When P6/mmm Li3N(10-10) on Fd-3m Si(110) is calculated with r²SCAN+rVV10, the work of separation is 1.84 J/m², the shortest distance across is 1.74 Å and the interface dipole is -2.33 eV.

We ran HSE06 hybrid DFT on P replacing Si at the interface between Si(001) and SiO2, model with interface roughness (1.69×10¹⁴ cm⁻²) (remark: another sort of site lies lower; a nearly equal site gives another shift; energies inside the oxide are probably several eV too high; an idealized interface; this method failed its lab check) and found that its energy relative to the main interface site (in place of Si, in the interior of Si) is 0.10 eV, its energy relative to the main interface site (in place of Si, in the third atomic layer of Si) is 0.04 eV, its energy relative to the main interface site (in place of Si, in the second atomic layer of Si) is 0.00 eV, its energy relative to the main interface site (in place of O, in the interface) is -0.25 eV and its energy relative to the main interface site (in place of Si, in the interior of SiO2) is 4.91 eV.